| crystal | space group | functional | result |
|---|---|---|---|
| TaRu3 | P63/mmc | PBEsol | unit cell volume 114.7 Å³; number of formula units Z 2; volume per atom 14.33 Å³ |
| ScKTe2 | R3m | r2SCAN | volume of the conventional unit cell (hexagonal axes, 12 atoms) 432.4 Å³ |
| MgOsSn4 | I4/mcm, No. 140 | r2SCAN | unit-cell volume 518.6 Å³; number of atoms in the cell 24; volume per atom 21.61 Å³ |
| K2Sc2Se3S | P2_1/m, No. 11 | r2SCAN+rVV10 | unit cell volume 398.6 Å³; number of atoms in the cell 16; volume per atom 24.91 Å³ |
| HfSSe | P3m1 | LDA | unit cell volume (12 atoms) 263.0 Å³ |
| Mg3S2Te | Cm, No. 8 | r2SCAN | volume of the conventional unit cell (Z = 4) 621.6 Å³ |
| AuCd2SnBi | P3m1, No. 156 | WC | unit cell volume (5 atoms) 127.8 Å³; volume per atom 25.55 Å³ |
| LiZnBO3 | P-1, No. 2 | r2SCAN | volume of the unit cell (Z = 4) 236.2 Å³; volume per atom 9.840 Å³ |
| Ga2SiO5 | Pnma, No. 62 | r2SCAN | volume of the unit cell (Z = 4) 360.0 Å³; volume per atom 11.25 Å³ |
| Al3BP4 | P-43m | SevenNet-l3i5 (machine-learned potential) | cell volume 141.9 Å³; number of formula units Z 1; volume per atom 17.74 Å³ |
| LaTi2MgC | P4/mmm, No. 123 | SCAN+rVV10 | conventional cell volume (Z = 1) 97.53 Å³; volume per atom 19.51 Å³ |
| antifluorite Li2Te | - | MS2 | volume of the conventional unit cell 271.8 Å³; number of formula units Z 4; volume per atom 22.65 Å³ |
| Zn2Al | Cmmm, No. 65 | HSE06 | conventional cell volume 189.2 Å³; number of atoms in the cell 12 |
| CaC6 | R-3m | r2SCAN | unit cell volume (hexagonal axes, 21 atoms) 217.1 Å³; volume per atom 10.34 Å³ |
| Zr2PbC MAX phase | - | r2SCAN | cell volume (8 atoms) 149.4 Å³; volume per atom 18.68 Å³ |
| LaYBi2 | R-3m, No. 166 | PBEsol | unit cell volume (hexagonal axes, 12 atoms) 392.8 Å³ |